First-principles data

trigonal SrGeTeO<sub>6</sub> [P312] / r²SCAN / self-trapped electron level depth: 1.97 eV / self-trapping energy of the electron polaron: 0.45 eV / self-trapping energy of a metal- or metalloid-centered electron polaron: 0.45 eV